EAM (force field) run on CoAg4Cu3 (space group P3m1) finished: unit-cell volume = 117.9 Å³, number of formula units Z = 1, volume per atom = 14.73 Å³
DFT-LDA run on MgCd4Te5 (space group I-4m2) finished: unit-cell volume = 659.5 Å³, number of formula units Z = 2
HSE run on Cu3O3TeV (space group R3m) finished: unit-cell volume (hexagonal axes) = 431.1 Å³, number of atoms in the cell = 24
r²SCAN run on La2TaNbO8 (space group C2) finished: unit-cell volume = 332.3 Å³, number of atoms in the cell = 24, volume per atom = 13.85 Å³
DFT-LDA run on Co2Ge2Y (space group I4/mmm) finished: unit-cell volume (10 atoms) = 149.8 Å³
vdW-DF3-opt2 run on Cl2La2P (space group R-3m) finished: unit-cell volume (hexagonal axes, 15 atoms) = 426.0 Å³
PET-MAD-S 1.6 (machine-learned potential) run on CrV (space group Cmmm) finished: unit-cell volume (Z = 2) = 49.02 Å³
r²SCAN run on As4BeGeMgPb (space group C2) finished: unit-cell volume (Z = 6) = 1156 Å³
SOGGA run on lanthanum trialuminide (space group Pmmn) finished: unit-cell volume (8 atoms) = 170.5 Å³, volume per atom = 21.32 Å³
r²SCAN run on Ga3O3(BO3) (space group P63/m) finished: unit-cell volume = 202.6 Å³, number of atoms in the cell = 20
r²SCAN run on La2NiO4 (space group I4/mmm) (remark: not the ground state) finished: unit-cell volume (Z = 2) = 188.4 Å³, volume per atom = 13.46 Å³
PET-OMAD-S (machine-learned potential) run on C6Ta5V (space group P-3m1) finished: unit-cell volume (12 atoms) = 127.0 Å³, volume per atom = 10.58 Å³
vdW-DF2 run on H2INaO2 (space group Cmcm) finished: unit-cell volume (24 atoms) = 358.6 Å³
r²SCAN run on Mn6Co5Rh (space group Immm) finished: unit-cell volume (24 atoms) = 285.6 Å³
WC run on NiAs-type magnesium selenide finished: unit-cell volume = 83.05 Å³, number of atoms in the cell = 4
HSE06+D3 run on B3S4Se (space group Pm) finished: unit-cell volume (Z = 4) = 663.7 Å³
r²SCAN run on Cd3Zn3Se5Te (space group Cm) finished: unit-cell volume (Z = 2) = 640.2 Å³
r²SCAN run on PtS7Sn3Te (space group R3m) finished: unit-cell volume (hexagonal axes) = 879.5 Å³, number of atoms in the cell = 36, volume per atom = 24.43 Å³
r²SCAN run on ScZr2Bi (space group I-4) finished: unit-cell volume = 779.2 Å³, number of atoms in the cell = 32, volume per atom = 24.35 Å³
r2SCAN+U run on EuNp(PO4)2 (space group P-1) finished: unit-cell volume (24 atoms) = 292.6 Å³
MACE-MPA-0 (machine-learned potential) run on Al3Rh2Ta (space group P4mm) finished: unit-cell volume = 87.79 Å³, number of atoms in the cell = 6
r2SCAN+rVV10 run on AlCuF7Sn (space group P1) finished: unit-cell volume (Z = 2) = 266.2 Å³, volume per atom = 13.31 Å³
r2SCAN+U run on Co2F8SrZn (space group P2/m) finished: unit-cell volume = 158.8 Å³, number of formula units Z = 1
GGA-PBEsol run on orthorhombic-I hafnium dioxide finished: unit-cell volume (24 atoms) = 271.2 Å³, volume per atom = 11.30 Å³